Simulation summary

Formula & Symmetry & Method & Result \\
\hline
tetragonal LiBeP & P4/nmm, #129 & r2SCAN meta-GGA & percent change of axes for 1 percent of volume (a) 0.29; percent change of axes for 1 percent of volume (c) 0.42 \\
orthorhombic TaFeGe & Pnma, #62 & r2SCAN meta-GGA & percent change of axes for 1 percent of volume (a) 0.32; percent change of axes for 1 percent of volume (b) 0.29; percent change of axes for 1 percent of volume (c) 0.39 \\
rhombohedral YMg2Ni9 & R-3m, #166 & r2SCAN meta-GGA & percent change of axes for 1 percent of volume (a) 0.34; percent change of axes for 1 percent of volume (c) 0.31 \\
triclinic RbY(SeO3)Cl2 & P-1, #2 & r2SCAN meta-GGA & percent change of axes for 1 percent of volume (a) 0.11; percent change of axes for 1 percent of volume (b) 0.17; percent change of axes for 1 percent of volume (c) 0.74 \\
orthorhombic Lu3TaO7 & C222_1, #20 & r2SCAN meta-GGA & percent change of axes for 1 percent of volume (a) 0.53; percent change of axes for 1 percent of volume (b) 0.28; percent change of axes for 1 percent of volume (c) 0.19 \\
La2ZnIrO6 & P21/c & r2SCAN meta-GGA & percent change of axes for 1 percent of volume (a) 0.21; percent change of axes for 1 percent of volume (b) 0.51; percent change of axes for 1 percent of volume (c) 0.26 \\
NdCoSi3 & I4mm & r2SCAN meta-GGA & percent change of axes for 1 percent of volume (a) 0.35; percent change of axes for 1 percent of volume (c) 0.29 \\
monoclinic Zr2Ti2C3 & C2/m, #12 & r2SCAN meta-GGA & percent change of axes for 1 percent of volume (a) 0.36; percent change of axes for 1 percent of volume (b) 0.29; percent change of axes for 1 percent of volume (c) 0.36 \\
hexagonal potassium dimesoperiodate & P6_3/mmc, #194 & r2SCAN meta-GGA & percent change of axes for 1 percent of volume (a) 0.19; percent change of axes for 1 percent of volume (c) 0.62 \\
orthorhombic K2Li14Zr3O14 & Immm, #71 & r2SCAN meta-GGA & percent change of axes for 1 percent of volume (a) 0.21; percent change of axes for 1 percent of volume (b) 0.43; percent change of axes for 1 percent of volume (c) 0.36 \\
tetragonal ZnGa2GeN4 & I-42m, #121 & r2SCAN meta-GGA & percent change of axes for 1 percent of volume (a) 0.34; percent change of axes for 1 percent of volume (c) 0.32 \\
hexagonal TiCo6Ge6 & P6/mmm, #191 & r2SCAN meta-GGA & percent change of axes for 1 percent of volume (a) 0.38; percent change of axes for 1 percent of volume (c) 0.23 \\